Computed values

PET-MAD-S 1.6 (machine-learned potential) gives Cu₂YLaSi₂ in P-3m1, #164 (remark: without LO-TO splitting) a highest zone-center phonon of 278 cm⁻¹.

r²SCAN+rVV10 predicts that the zinc tungstate (111) [P2/c]/indium antimonide (110) [F-43m] interface has a work of separation of 0.410 J/m², a shortest distance across of 2.16 Å and an interface dipole of 0.971 eV.